Task: estimate the r2SCAN result for triclinic Li5V3Te7O30 in P1.
Answer: volume of the unit cell (45 atoms) 557.6 Å³

Task: estimate the PBEsol result for fluorite-type CoSi2 in Fm-3m.
Answer: conventional cell volume (Z = 4) 151.0 Å³ and volume per atom 12.58 Å³

Q: What does r2SCANh give for tetragonal ordered HgSn0.5Si0.5P2 in I-4?
A: The cell volume V (16 atoms) is 368.8 Å³.

Q: What does MACE-MPA-0 (machine-learned potential) give for monoclinic Ga2InAlO6 in Cm?
A: The conventional cell volume is 231.8 Å³ and the number of formula units Z is 2.

Q: What does PBEsol give for tetragonal K2TlInCl8 in I-4?
A: The unit cell volume (Z = 2) is 717.9 Å³.

Task: estimate the MACE-MPA-0 (machine-learned potential) result for trigonal WSiC2 in P3m1.
Answer: unit-cell volume 91.31 Å³ and number of formula units Z 2

Q: What does OFR2 give for tetragonal Ba2CrSbSO5 in I4mm?
A: The conventional cell volume (20 atoms) is 292.1 Å³ and the volume per atom is 14.61 Å³.

Task: estimate the PBE result for orthorhombic ordered CdSe0.25Te0.75 in Pmm2.
Answer: unit cell volume 276.4 Å³ and number of atoms in the cell 8

Q: What does Stillinger-Weber (force field) give for orthorhombic Zn2Cd2S2SeTe in Aem2?
A: The volume of the conventional unit cell is 801.8 Å³ and the number of formula units Z is 4.

Task: estimate the PBE result for Rb4CuSbBr3 in P-6m2.
Answer: cell volume V 427.6 Å³, number of atoms in the cell 9 and volume per atom 47.51 Å³

Q: What does r2SCAN give for monoclinic Ni2NbSi in Cm?
A: The cell volume is 2022 Å³, the number of atoms in the cell is 160 and the volume per atom is 12.64 Å³.

Task: estimate the PBEsol result for zinc-blende GaN in F-43m.
Answer: unit cell volume (Z = 4) 91.02 Å³ and volume per atom 11.38 Å³